Simulation summary

ZrRb2Br8 (C2/m, monoclinic) was studied in r²SCAN+rVV10, where its monolayer electron affinity equals 4.84 eV, its layer height h from lowest to highest nucleus equals 3.67 Å, its basal spacing of the crystal equals 5.49 Å and its closest interlayer contact distance equals 3.76 Å.